Formula & Symmetry & Theory & Remark & Result \\
\hline
KCsTe₃ & Imm2 & r²SCAN+rVV10 with independent particles and HSE06's gap, where absorption reaches 1 per μm & by direct transitions alone, 0.64 eV above the indirect gap & photon energy at which absorption reaches 1 per μm 1.93 eV \\
AlB₂N₂P & I4̄m2 & WC & - & theoretical band gap 0.88 eV \\